Calculated properties

Q: What does r²SCAN give for KYO2 (No. 166)?
A: The hole mass (harmonic mean over directions) is 1.120 m_e.